Simulation summary

Q: What does r2SCAN give for tetragonal HfSiV [P4/nmm, No. 129]?
A: The CV at 50 K is 12.3 J/(mol K), the CV at 100 K is 33.3 J/(mol K), the CV at 200 K is 57.0 J/(mol K), the CV at 298 K is 65.7 J/(mol K), the CV at 600 K is 72.3 J/(mol K) and the CV at 1000 K is 73.8 J/(mol K).

Q: What does r²SCAN+rVV10 give for monoclinic Br6PaTl2 [P2_1/c, No. 14]?
A: The CV at 50 K is 149.4 J/(mol K), the CV at 100 K is 194.4 J/(mol K), the CV at 200 K is 216.0 J/(mol K), the CV at 298 K is 220.5 J/(mol K), the CV at 600 K is 223.2 J/(mol K) and the CV at 1000 K is 224.1 J/(mol K).

Task: estimate the r²SCAN+U result for monoclinic H2MnO7P2 [C2/c, No. 15].
Answer: CV at 50 K 29 J/(mol K), CV at 100 K 73 J/(mol K), CV at 200 K 131 J/(mol K), CV at 298 K 169 J/(mol K), CV at 600 K 235 J/(mol K) and CV at 1000 K 266 J/(mol K)

Q: What does r²SCAN+rVV10 give for GaBr2 [Pnna]?
A: The CV at 50 K is 1.76 k_B per atom, the CV at 100 K is 2.39 k_B per atom, the CV at 200 K is 2.79 k_B per atom, the CV at 298 K is 2.90 k_B per atom, the CV at 600 K is 2.97 k_B per atom and the CV at 1000 K is 2.99 k_B per atom.

Task: estimate the r2SCAN result for trigonal O6PtSrTe [P312, No. 149].
Answer: CV at 50 K 28.8 J/(mol K), CV at 100 K 68.4 J/(mol K), CV at 200 K 127.8 J/(mol K), CV at 298 K 165.6 J/(mol K), CV at 600 K 206.1 J/(mol K) and CV at 1000 K 217.8 J/(mol K)

Task: estimate the r2SCAN result for orthorhombic B3Be4CsO9 [Pnma, No. 62].
Answer: CV at 50 K 31 J/(mol K), CV at 100 K 75 J/(mol K), CV at 200 K 160 J/(mol K), CV at 298 K 230 J/(mol K), CV at 600 K 342 J/(mol K) and CV at 1000 K 389 J/(mol K)

Q: What does r²SCAN+rVV10 give for trigonal GeSe2Zn [P3m1, No. 156]?
A: The CV at 50 K is 39.2 J/(mol K), the CV at 100 K is 72.0 J/(mol K), the CV at 200 K is 91.2 J/(mol K), the CV at 298 K is 95.6 J/(mol K), the CV at 600 K is 98.8 J/(mol K) and the CV at 1000 K is 99.2 J/(mol K).

Task: estimate the r2SCAN result for tetragonal CdMgS2 [I4_1/amd, No. 141].
Answer: CV at 50 K 25.2 J/(mol K), CV at 100 K 59.2 J/(mol K), CV at 200 K 85.6 J/(mol K), CV at 298 K 92.8 J/(mol K), CV at 600 K 98.0 J/(mol K) and CV at 1000 K 99.2 J/(mol K)